Simulation summary

* AlTi4N3 MAX phase: r²SCAN shear modulus of elasticity 164 GPa, Young's modulus 391 GPa [experiment: shear modulus 127 GPa, Young's modulus 310 GPa]
* Ruddlesden–Popper Sr3Ti2O7: r²SCAN shear modulus of elasticity 92.7 GPa, Young's modulus 232 GPa, Poisson's coefficient ν 0.25, ρ 5.04 g cm⁻³, bulk modulus 154 GPa, A^U 0.05
* Y12Fe6Sn in Im-3: r²SCAN shear modulus of elasticity 26.6 GPa, Young's modulus 68.6 GPa, Poisson's coefficient ν 0.29, ρ 5.31 g cm⁻³, bulk modulus 55.0 GPa, A^U 0.10
* rhombohedral CaCr3(BO3)4 in R32, #155: r2SCAN+U shear modulus of elasticity 80.2 GPa, Young's modulus 210 GPa, Poisson's coefficient ν 0.31, ρ 3.73 g cm⁻³, bulk modulus 171 GPa, A^U 1.3